{"compound": "BaHgAuAlTe4", "space_group": "No. 144", "system": "temperature: 300", "method": "Boltzmann equation in PET-MAD, on a structure that the potential relaxed and DFT didn't", "proportion of lattice thermal conductivity due to interband phonon tunnelling at 300 K (Boltzmann transport, machine-learned interatomic potential) [%]": 31.00, "4ph share of the total scattering rate of heat-carrying phonons at 300 K (phonon BTE with an ML potential) [%]": 17.0, "Λ50 at 300 K (phonon BTE, MLIP) [nm]": 15.0, "a-axis lattice thermal conductivity at 300 K (BTE, machine-learned potential) [W/(m K)]": 0.36, "MLIP-BTE κl ∥ b at 300 K [W/(m K)]": 0.36, "κph ∥ c (300 K, BTE, ML potential) [W/(m K)]": 0.24}
{"compound": "Au2SnS2", "space_group": "No. 14", "system": "temperature: 300", "method": "Boltzmann equation in PET-MAD, on a structure that the potential relaxed and DFT didn't", "proportion of lattice thermal conductivity due to interband phonon tunnelling at 300 K (Boltzmann transport, machine-learned interatomic potential) [%]": 37.00, "4ph share of the total scattering rate of heat-carrying phonons at 300 K (phonon BTE with an ML potential) [%]": 17.0, "Λ50 at 300 K (phonon BTE, MLIP) [nm]": 5.0, "a-axis lattice thermal conductivity at 300 K (BTE, machine-learned potential) [W/(m K)]": 0.24, "MLIP-BTE κl ∥ b at 300 K [W/(m K)]": 0.28, "κph ∥ c (300 K, BTE, ML potential) [W/(m K)]": 0.32}